Q: What does DFT-HSE06 give for gallium aluminum phosphide (GaAlP2) (R3m)?
A: The ε_inf is 8.05, the index of refraction is 2.84, the refractive index anisotropy (Δn) is 0.005, the sub-bandgap reflectance is 0.229 and the αel is 13.7 Å³ per formula unit.

Q: What does r²SCAN+rVV10 give for bismuth manganese telluride (Bi4MnTe7) (C2/m)?
A: The normalized volume derivative of the magnetic moment, (V/M)(dM/dV) is 0.09 and the bulk modulus B is 31.8 GPa.

Task: estimate the DFT-r2SCAN result for VRhIr intermetallic (Cmcm).
Answer: average imaginary part of the interband relative permittivity (800–2500 nm) 53

Task: estimate the DFT-r2SCAN result for CoPdPt2 intermetallic (P4/mmm).
Answer: D_calc 16.23 g/cm3, formation energy with respect to competing phases -7 meV per atom, atomization energy per atom 5.18 eV/atom and DOS at EF 0.81 per eV per atom

Task: estimate the DFT-r2SCAN result for Pd4AgGa intermetallic (Cmmm).
Answer: average Bader volume per Pd atom 16.0 Å^3, average Bader volume per Ag atom 14.5 Å^3 and average Bader volume per Ga atom 12.1 Å^3

Task: estimate the optB88-vdW result for Heusler Ni2NbAl.
Answer: atomic volume 13 Å3/atom

Task: estimate the r²SCAN+rVV10 result for Sr2CaInN (P4/mmm).
Answer: ε″ (interband, 0.5 eV) 20, ε″ (interband, 0.75 eV) 11, ε″ (interband, 1 eV) 9.8, ε″ (interband, 1.25 eV) 13, ε″ (interband, 1.5 eV) 8.7 and ε″ (interband, 2 eV) 5.6

Task: estimate the r²SCAN+rVV10 with HSE06 band edges result for the CaB2O4(001)/rhombohedral Al2O3(0001) heterojunction.
Answer: hole barrier from the film into the substrate -0.181 eV and electron barrier from the substrate into the film -1.16 eV